| crystal | space group | functional | unit cell volume [Å³] | number of formula units Z |
|---|---|---|---|---|
| Hf1 O5 W1 | Pm, No. 6 | DFT (PBEsol) | 95.26 | 1 |